First-principles data

Crystal; Symmetry; Method; Unit cell volume (Z = 4) [Å³]
PdPtRu6; Fm-3m; PBEsol; 436.4